## Hf2ZrS2Te4 (C2/m)
rVV10 results
cell volume (Z = 2): 522.0 Å³

## CsFeP2O7 (P21/c, no. 14)
r2SCAN+U results
unit-cell volume: 628.3 Å³
number of atoms in the cell: 44
volume per atom: 14.28 Å³

## K2TaSbO6 (P4/mmm)
MACE-MPA-0 (machine-learned potential) results
volume of the conventional unit cell: 130.5 Å³
number of atoms in the cell: 10
volume per atom: 13.05 Å³

## NiPtGa (P63/mmc, no. 194)
r2SCAN results
unit cell volume (6 atoms): 78.84 Å³

## Mg2Si (P4/nmm, no. 129)
r2SCAN results
unit cell volume (Z = 2): 118.9 Å³

## Rh2PtNi (P3m1)
PET-OMat-S (machine-learned potential) results
unit cell volume (4 atoms): 55.44 Å³
volume per atom: 13.86 Å³

## CdZn5S6 (P3m1)
PBE results
unit cell volume: 254.4 Å³
number of formula units Z: 1

## dhcp Al (P63/mmc, no. 194)
PBEsol results
unit cell volume: 65.21 Å³
number of atoms in the cell: 4